First-principles data

SnSTe (Aem2, No. 39) by r2SCAN+rVV10 → unit cell volume (Z = 4) 335.0 Å³, volume per atom 27.91 Å³
Zr₃Si₃N₈ (Pm, No. 6) by DFT (PBE) → unit cell volume 191.8 Å³, number of atoms in the cell 14
AuCd-type NbPt by PET-OMat-S (machine-learned potential) → unit cell volume (Z = 2) 66.31 Å³
PdAg₅ (Cmmm, No. 65) by PET-OMAD-S (machine-learned potential) → unit cell volume (Z = 2) 194.5 Å³, volume per atom 16.21 Å³